DFT results

Q: What does r²SCAN + spin-orbit coupling give for IrPd4Pt4 (I4/mmm, no. 139)?
A: The magnetocrystalline anisotropy constant is -13.6 MJ/m³, the magneto-crystalline anisotropy energy E_MCA is -12 meV per magnetic atom and the spin-only magnetisation is 0.36 T.

Q: What does r²SCAN + spin-orbit coupling give for mu-Nb7Co6?
A: The magnetocrystalline anisotropy constant is 0.27 MJ/m³ and the magneto-crystalline anisotropy energy E_MCA is 0.053 meV per magnetic atom.

Task: estimate the r²SCAN + spin-orbit coupling result for La6MnBi2 (P-62m, no. 189).
Answer: magnetocrystalline anisotropy constant 0.13 MJ/m³, magneto-crystalline anisotropy energy E_MCA 0.24 meV per magnetic atom and spin-only magnetisation 0.05 T

Q: What does r²SCAN + spin-orbit coupling give for Fe3Co2 (I4/mmm, no. 139)?
A: The magnetocrystalline anisotropy constant is -0.024 MJ/m³ and the spin-only magnetisation is 2.49 T.
When Fe3Co2 (Im-3m) is measured, the saturation magnetisation is 2.45 T (film, electrodeposited with 3 g/L reducer additive, unannealed, under 0.8% boron, VSM). When Fe0.6Co0.4 (alloy) is measured, the magnetic anisotropy constant is 0.0045 MJ/m³ (293 K, K1).